Simulation summary

TeO₂ (C2/c), (110) slab, outermost layer O, subsurface Te
functional: r2SCAN+rVV10
tensile surface stress averaged over directions: 0.3 N/m

SnHgAs₂ (Fdd2)
functional: DFT (PBEsol)
calculated band gap: 0.00 eV

Sc₃Se₂S (Immm), uniaxial strain ε = +2% along [001]
functional: HSE12s
lowest optical phonon at the zone centre (negative if imaginary): 97.20 cm⁻¹

In₂S₃ (I4₁/amd), Yb substituting for In (Yb(In))
functional: r2SCAN, against HSE06's band edges
defect's donor level, below the conduction-band bottom: 1.57 eV
defect's acceptor level, above the valence-band top: 1.77 eV
defect's deepest level, from the nearer band edge: 0.30 eV